Calculated properties

| compound | space group | case | theory | result |
|---|---|---|---|---|
| K2YBiS4 | P2/m | - | r²SCAN | frequency of the lowest Γ-point optical mode (negative values denote imaginary frequencies) 54.43 cm^-1 |
| A15 Mo$_{3}$Ir | - | at 2.5 GPa | r²SCAN | frequency of the lowest Γ-point optical mode (negative values denote imaginary frequencies) 87.69 cm^-1 |
| Cd$_{3}$SnS$_{3}$Te | R3m, #160 | on the lattice of Cd3ZnS3Te | PBEsol | frequency of the lowest Γ-point optical mode (negative values denote imaginary frequencies) 38.89 cm^-1 |
| Cs$_{2}$CaCd$_{2}$S$_{4}$ | C2/m, #12 | on the lattice of Cs2CaCd2Se4 | PBEsol | frequency of the lowest Γ-point optical mode (negative values denote imaginary frequencies) 27.49 cm^-1; ⟨ε$_{∞}$⟩ 4.577; direction-averaged n(0) 2.139 |
| InGa3AlSb5 | R3m | +1% biaxial strain in the (0001) plane | r²SCAN | frequency of the lowest Γ-point optical mode (negative values denote imaginary frequencies) 31.48 cm^-1 |
| Ag$_{3}$AsS$_{4}$ | Pmn2$_{1}$, #31 | - | PBEsol | frequency of the lowest Γ-point optical mode (negative values denote imaginary frequencies) 29.06 cm^-1 |
| BAl$_{3}$N$_{2}$As$_{2}$ | P3m1, #156 | - | r²SCAN | frequency of the lowest Γ-point optical mode (negative values denote imaginary frequencies) -331.3 cm^-1 |
| AuSn$_{2}$In | P4/mmm, #123 | - | PET-OMAD-S (machine-learned potential) | frequency of the lowest Γ-point optical mode (negative values denote imaginary frequencies) -27.47 cm^-1 |
| Ac$_{2}$SeSBr$_{2}$ | P-4m2, #115 | +0.5% biaxial strain in the (001) plane | r²SCAN | frequency of the lowest Γ-point optical mode (negative values denote imaginary frequencies) 53.54 cm^-1; ⟨ε$_{∞}$⟩ 4.543; direction-averaged n(0) 2.132; linear birefringence (e-ray index minus o-ray index) -0.105 |
| Al$_{2}$SSe$_{2}$ | C2/m, #12 | - | rev-vdW-DF2 | frequency of the lowest Γ-point optical mode (negative values denote imaginary frequencies) 38.20 cm^-1; isotropic average of the lattice thermal conductivity tensor at 300 K 4.708 W/(m·K); mean κ$_{lat}$ of the monoisotopic crystal at T = 300 K 4.779 W/(m·K) |
| berndtite (SnS$_{2}$) | P-3m1, #164 | -0.8% biaxial strain in the (10-10) plane | rVV10 | frequency of the lowest Γ-point optical mode (negative values denote imaginary frequencies) 181.2 cm^-1 |
| K2HOCl | P21/m | -1% uniaxial strain along [001] | r²SCAN | frequency of the lowest Γ-point optical mode (negative values denote imaginary frequencies) 56.89 cm^-1; ⟨ε$_{∞}$⟩ 2.280; direction-averaged n(0) 1.510 |
| Ta5Al | C2/m | - | PBEsol | frequency of the lowest Γ-point optical mode (negative values denote imaginary frequencies) 82.62 cm^-1 |
| ScCuSeTe | R-3m, #166 | - | MACE-MPA-0 (machine-learned potential) | frequency of the lowest Γ-point optical mode (negative values denote imaginary frequencies) 31.08 cm^-1 |
| fct FePt | - | at 6 GPa | LDA | frequency of the lowest Γ-point optical mode (negative values denote imaginary frequencies) 178.9 cm^-1 |
| L12 Pd$_{3}$Sn | Pm-3m, #221 | - | PET-OMat-S (machine-learned potential) | frequency of the lowest Γ-point optical mode (negative values denote imaginary frequencies) 105.4 cm^-1 |
| CaZnSn | P63mc | at 1 GPa | PET-MAD-S 1.6 (machine-learned potential) | frequency of the lowest Γ-point optical mode (negative values denote imaginary frequencies) 90.68 cm^-1 |
| Cs$_{2}$PbCl$_{4}$Br$_{2}$ | I4/mmm, #139 | - | HSE06 | frequency of the lowest Γ-point optical mode (negative values denote imaginary frequencies) 23.17 cm^-1 |
| gamma′-Ni$_{3}$Al | Pm-3m, #221 | -0.8% biaxial strain in the (001) plane | PBEsol | frequency of the lowest Γ-point optical mode (negative values denote imaginary frequencies) 214.4 cm^-1 |
| Ti$_{3}$Ta$_{2}$NbMn$_{3}$Ru$_{3}$ | Cmm2, #35 | - | PBEsol | frequency of the lowest Γ-point optical mode (negative values denote imaginary frequencies) 116.4 cm^-1 |
| InGa$_{3}$P$_{2}$Sb$_{2}$ | R3m, #160 | on the lattice of InGa3As2Sb2 | r²SCAN | frequency of the lowest Γ-point optical mode (negative values denote imaginary frequencies) 35.32 cm^-1 |
| Au$_{2}$Ag$_{2}$SnSb | I4mm, #107 | - | r²SCAN | frequency of the lowest Γ-point optical mode (negative values denote imaginary frequencies) 36.36 cm^-1 |
| HfNiBi | F-43m, #216 | +3% biaxial strain in the (110) plane | r²SCAN | frequency of the lowest Γ-point optical mode (negative values denote imaginary frequencies) 114.7 cm^-1 |
| TaCoSi | F-43m, #216 | - | SevenNet-l3i5 (machine-learned potential) | frequency of the lowest Γ-point optical mode (negative values denote imaginary frequencies) 212.4 cm^-1 |